Computed values

europium diselenide (space group I4/mcm, tetragonal)
functional: LAK
volume of the unit cell (12 atoms): 330.6 Å³

MnPt3Rh (space group Cmcm, orthorhombic)
functional: r²SCAN
volume of the unit cell (20 atoms): 294.8 Å³

YTeI (space group C2/m)
functional: r2SCAN+D4
volume of the unit cell (Z = 10): 1158 Å³

F5InPd (space group P2_1, monoclinic)
functional: r²SCAN
volume of the unit cell: 373.8 Å³
number of atoms in the cell: 28

MgPSe3 (space group R-3, rhombohedral)
functional: rVV10
volume of the unit cell (hexagonal axes): 732.6 Å³
number of formula units Z: 6

AgCd2GaTe4 (space group I-42m)
functional: PET-OMat-S (machine-learned potential)
volume of the unit cell: 543.7 Å³
number of atoms in the cell: 16

Co4O8Rb3 (space group P-4, tetragonal)
functional: r2SCAN+U
volume of the unit cell (Z = 1): 258.6 Å³

CO2 (space group P-3m1)
functional: r2SCAN+D4
volume of the unit cell: 125.8 Å³
number of formula units Z: 2

CrGeNbO6 (space group P4_2nm, tetragonal)
functional: r2SCAN+U
volume of the unit cell: 186.5 Å³
number of atoms in the cell: 18

AgInO4Zn2 (space group I-42m, tetragonal)
functional: PBEsol+D3(BJ)
volume of the unit cell (16 atoms): 216.5 Å³
volume per atom: 13.53 Å³

Ga3Ge3Y2 (space group Amm2, orthorhombic)
functional: r2SCAN+rVV10
volume of the unit cell: 330.9 Å³
number of formula units Z: 2
volume per atom: 20.68 Å³

Na2Mg2PBi (space group P4mm)
functional: PET-MAD-S 1.6 (machine-learned potential)
volume of the unit cell: 149.3 Å³
number of atoms in the cell: 6
volume per atom: 24.88 Å³

Pb4AsI5 (space group C2/m)
functional: DFT-LDA
volume of the unit cell (Z = 2): 722.1 Å³

Bi2GdLi2Na (space group P-3m1, trigonal)
functional: r²SCAN
volume of the unit cell (Z = 1): 147.0 Å³

NbRh (space group P4/mmm, tetragonal)
functional: AM05
volume of the unit cell (2 atoms): 30.50 Å³

AgGeN4Sc2 (space group P-6m2, hexagonal)
functional: GGA-PBEsol
volume of the unit cell: 102.0 Å³
number of formula units Z: 1
volume per atom: 12.75 Å³

C2GeSi (space group P-4m2, tetragonal)
functional: GFN1-xTB (tight binding)
volume of the unit cell (4 atoms): 47.08 Å³
volume per atom: 11.77 Å³

AgH2OCl (space group Pmma)
functional: DFT-LDA
volume of the unit cell (Z = 2): 124.6 Å³
volume per atom: 12.46 Å³

AlInNiPd (space group F-43m, cubic)
functional: LAK
volume of the unit cell (16 atoms): 249.3 Å³

N2YZr (space group P4/mmm, tetragonal)
functional: GGA-PBEsol
volume of the unit cell: 51.52 Å³
number of formula units Z: 1
volume per atom: 12.88 Å³

Ca2RhZn3 (space group R-3m, rhombohedral)
functional: SG4
volume of the unit cell (hexagonal axes, Z = 3): 329.5 Å³
volume per atom: 18.30 Å³

Al3Nb2Pt (space group P6_3/mmc, hexagonal)
functional: r²SCAN
volume of the unit cell: 187.1 Å³
number of atoms in the cell: 12

Hg4MgSeTe4 (space group I-4)
functional: r²SCAN
volume of the unit cell: 678.2 Å³
number of formula units Z: 2
volume per atom: 33.91 Å³

Ni2PtSn4 (space group C2/m, monoclinic)
functional: r2SCAN+rVV10
volume of the unit cell (Z = 2): 259.6 Å³
volume per atom: 18.54 Å³